When Cs₃NaNb₄O₁₂ (Im3̄m) is calculated with SevenNet-0 (machine-learned potential), the cell volume V is 563.3 Å³, the number of formula units Z is 2 and the volume per atom is 14.08 Å³.